Simulation summary

r2SCAN+rVV10 shifted to the HSE06 gap predicts that C₁₀H₂₄BrN₂NaO₅ (C2, No. 5) has a photon energy at which the direct absorption coefficient reaches 1 μm⁻¹ of 6.50 eV, a calculated offset of the absorption onset above the band gap of 0.07 eV, a photon energy at which the direct absorption coefficient reaches 10 μm⁻¹ of 6.77 eV, an α_direct at λ = 589 nm of 0.00 per μm and an ideal solar conversion efficiency of a 0.5 micron thick PV cell without phonon-assisted absorption of 0.0 %. r²SCAN predicts that NaLi₂AsO₄ (Pmn2₁, No. 31) has an average Bader volume of Na of 8.5 Å^3, an average Bader volume of Li of 3.1 Å^3, an average Bader volume of As of 7.8 Å^3 and an average Bader volume of O of 17.1 Å^3.